Simulation summary

1. orthorhombic PdPtSi2 (Pmn2_1): DFT (PBEsol) unit cell volume (Z = 2) 117.7 Å³
2. tetragonal Hf2ZrSiO8 (P-42m): DFT (PBEsol) unit cell volume (12 atoms) 123.7 Å³
3. tetragonal NpAu2Ge2 (I4/mmm): r2SCAN meta-GGA unit cell volume (10 atoms) 202.5 Å³
4. orthorhombic W2RhNi (Pmm2): r2SCAN+rVV10 unit cell volume (4 atoms) 55.18 Å³